Computed values

Hf₂Zn₂Ga (Cmmm)
functional: PET-OMat-S (machine-learned potential)
cell volume (Z = 2): 175.1 Å³